Simulation summary

- Ti3Hf3Si4 (Amm2): HSEsol calculated energy gap 0.00 eV
- ZnMgLi2N2 (R3m): rev-vdW-DF2 hole effective mass (harmonic mean over directions) 0.451 m_0
- RhCs3O3 (Cmcm): r2SCAN+rVV10 m_h* along c 2.0 m_0, hole effective mass along a 24 m_0
- AuRh2La2Si3 (Amm2): DFT (r2SCAN) volume-normalised absorption cross-section of a small spherical particle in water over 400–700 nm 16 μm²/μm³, volume-normalised absorption cross-section of a small spherical particle in water over 700–1350 nm 6.5 μm²/μm³
- FeZr2Sc (Pnma): DFT (r2SCAN) average partial charge on scandium by Bader partitioning 1.29 e, average partial charge on zirconium by Bader partitioning 0.47 e, average partial charge on iron by Bader partitioning -2.24 e
- GaZnAsS (R3m): derived from AMSET without the carriers' screening of phonons (r2SCAN's bands fitted to HSE06's, with spin-orbit coupling), and from the phonons' Boltzmann equation (r2SCAN) n-type zT_max at 600 K with κ_lat extrapolated from 300 K 0.0373
- GaPd2La (Pnma): DFT (r2SCAN) formation energy per atom -0.90 eV atom⁻¹
- AlIn6Mg12 (R-3): DFT (r2SCAN) modulus of the aluminum nuclear quadrupole coupling e²Qq/h 9.48 MHz, highest pure quadrupole resonance frequency of aluminum 2.84 MHz